Simulation summary

r²SCAN predicts that Pd4Ag3 (R-3m) has a magnetic moment of 0.00 μB/formula unit. PBE0 gives LiPO2F2 (LiDFP) (#9) a magnetic moment of 0.00 μB/formula unit. PBE0 predicts that YBi2FeO6 (yttrium bismuth iron oxide) (#146) (remark: other calculations of this phase find no net moment) has a magnetic moment of 5.0 μB/formula unit. r²SCAN predicts that Cu2MgIn2S5 (copper magnesium indium sulfide) (#8) has a magnetic moment of 0.00 μB/formula unit. rSCAN predicts that Fe2InSb (iron indium antimonide) (#187) (remark: another spin order may be lower) has a magnetic moment of 4.86 μB/formula unit. r²SCAN+rVV10 gives Cs2MnTe2 (cesium manganese telluride) (#72) a magnetic moment of 0.00 μB/formula unit. LDA (VWN) predicts that Mn6FeGaO2 (Fm-3m) (remark: another spin order may be lower) has a magnetic moment of 21.02 μB/formula unit. r²SCAN gives Sc3IF8 (#38) a magnetic moment of 0.00 μB/formula unit.